intermetallic Ta$_{5}$GaAlSn (space group Fmmm) by r²SCAN -> unit cell volume 1117 Å³, number of atoms in the cell 64
Fe$_{7}$PtN (iron platinum nitride) (space group I$\bar{4}$m2) by r²SCAN -> volume of the conventional unit cell 214.2 Å³, number of atoms in the cell 18
wurtzite BP (space group P63mc) by PET-OMAD-S (machine-learned potential) -> volume of the unit cell 46.23 Å³, number of atoms in the cell 4, volume per atom 11.56 Å³
intermetallic Os$_{2}$TaAl (space group Fm$\bar{3}$m) by HSE -> volume of the unit cell 235.0 Å³, number of atoms in the cell 16
intermetallic LaPd$_{2}$Al$_{3}$ (space group P6/mmm) by MACE-MPA-0 (machine-learned potential) -> volume of the unit cell 114.2 Å³, number of formula units Z 1
rocksalt zinc oxide (space group Fm$\bar{3}$m) by PET-OMat-S (machine-learned potential) -> volume of the unit cell 81.77 Å³, number of formula units Z 4, volume per atom 10.22 Å³
SnHgSeTe (space group P4/mmm) by GGA-PBEsol -> unit-cell volume (4 atoms) 107.5 Å³, volume per atom 26.88 Å³
intermetallic MgPd$_{3}$Pt$_{2}$ (space group P$\bar{3}$m1) by PET-OMat-S (machine-learned potential) -> volume of the unit cell (Z = 1) 93.96 Å³
CaAl$_{12}$Si$_{4}$O$_{27}$ (space group P$\bar{3}$) by r2SCAN+rVV10 -> cell volume 387.6 Å³, number of formula units Z 1
CsK$_{2}$Br$_{3}$ (cesium potassium bromide) (space group Immm) by r2SCAN+D4 -> unit cell volume 480.3 Å³, number of atoms in the cell 12
BaAu$_{2}$SnTe$_{4}$ (barium gold tin telluride) (space group I222) by SCAN -> cell volume 559.5 Å³, number of formula units Z 2, volume per atom 34.97 Å³
MgZnF$_{4}$ (magnesium zinc fluoride) (space group I$\bar{4}$m2) by GGA-PBE -> volume of the unit cell 157.2 Å³, number of formula units Z 2, volume per atom 13.10 Å³
intermetallic Pr$_{4}$Ni$_{25}$ (space group P6$_{3}$/mmc) by r²SCAN -> conventional cell volume 765.0 Å³, number of atoms in the cell 58
Hf$_{3}$ZrTi$_{2}$Au$_{3}$Cu$_{3}$ (space group Cmm2) by HISS -> volume of the unit cell (24 atoms) 416.1 Å³
LaTaN2O (space group P3221) by LDA -> volume of the conventional unit cell 191.7 Å³, number of atoms in the cell 15
intermetallic MgHgZn (space group P6$_{3}$/mmc) by r²SCAN -> unit cell volume (6 atoms) 113.5 Å³, volume per atom 18.91 Å³
intermetallic MgYZn$_{4}$ (space group Immm) by MACE-MPA-0 (machine-learned potential) -> unit cell volume 227.4 Å³, number of atoms in the cell 12
Re2OCl8 (space group C2/m) by r2SCAN+rVV10 -> unit-cell volume (Z = 2) 552.0 Å³, volume per atom 25.09 Å³
intermetallic TaTiNb$_{5}$Pd (space group Immm) by PET-OMat-S (machine-learned potential) -> unit cell volume (Z = 2) 282.4 Å³
Mg$_{5}$HgO$_{6}$ (magnesium mercury oxide) (space group Cmmm) by TPSS -> unit cell volume 256.5 Å³, number of atoms in the cell 24
SrTiTa$_{2}$S$_{6}$ (strontium titanium tantalum sulfide) (space group P$\bar{3}$1m) by r²SCAN -> unit cell volume (Z = 1) 224.4 Å³, volume per atom 22.44 Å³
A15 Nb3Ga (space group Pm-3n) by r²SCAN -> cell volume 137.7 Å³, number of atoms in the cell 8
intermetallic La$_{2}$Ni$_{3}$Pd$_{2}$Au$_{2}$ (space group Fmm2) by HSE -> unit cell volume 636.2 Å³, number of atoms in the cell 36
KB2F7 (space group P21/c) by r²SCAN -> cell volume (40 atoms) 603.2 Å³